First-principles data

r²SCAN gives BaZnF4 [Cmc21] an orientation-averaged Poisson's ratio of 0.308, an elastic stiffness c11 of 140 GPa, an elastic stiffness c12 of 44.5 GPa, an elastic stiffness c13 of 68.0 GPa, an elastic stiffness c33 of 85.6 GPa and an elastic stiffness c66 of 29.6 GPa.